compound  space group  theory  remark  result  expt.
TiW2Ir9  P4/mmm  r2SCAN meta-GGA  -  ⟨q_Bader⟩(Ti) 1.65 e; ⟨q_Bader⟩(W) 1.37 e; ⟨q_Bader⟩(Ir) -0.49 e  -
MnPd8Ga2  C2/m  r2SCAN meta-GGA  -  N(EF) 0.39 per eV per atom  -
Rb₃Ce₃HfS₈  R3̄m  r²SCAN+rVV10  -  mh (∥ ab) 48 m_e  -
RbCaBr₃  Pnma  r²SCAN+rVV10  -  average Bader volume of Rb 29.1 Å³; average Bader volume of Ca 13.5 Å³; average Bader volume of Br 42.4 Å³  -
Li₂RuBr₆  R3̄  optPBE-vdW  -  calculated E_gap 0.00 eV  -
Y₂Pt₄CuSi₃  P4̄m2  r2SCAN meta-GGA  -  ε2^inter(3 eV) 9.4; ε2^inter(5 eV) 8.0  -
Rb2AgRuBr6  C2/m  HSE06 hybrid DFT  -  size of the largest magnetic moment inside any ruthenium atomic sphere 0.81 μB  -
La₂Ag₂O₂TeS  P4mm  r2SCAN meta-GGA  without LO-TO splitting  maximum zone-center phonon frequency (no LO-TO splitting) 434 cm^-1  -
ScZrF7  I4/mmm  r²SCAN+rVV10  -  net magnetic moment μ 0.00 μB per atom  -
Pt₃Ag₂  R3̄m  r2SCAN meta-GGA  -  average Bader volume of Pt 16.7 Å³; average Bader volume of Ag 14.6 Å³  -
thortveitite-type Mn₂P₂O₇  C2/m  r²SCAN+U shifted to the HSE06 gap  -  refractive index (589 nm, 17° from c) 1.69; refractive index at 589 nm in a direction 30° from the a axis 1.71; refractive index for 589 nm light polarised parallel to the b-axis 1.71  refractive index 1.695 (at 589 nm)
Y₃CoAl₃Si₂  P6̄2m  r2SCAN meta-GGA  -  ⟨q_Bader⟩(Y) 1.56 e; ⟨q_Bader⟩(Co) -2.48 e; ⟨q_Bader⟩(Al) 0.82 e; ⟨q_Bader⟩(Si) -2.33 e  -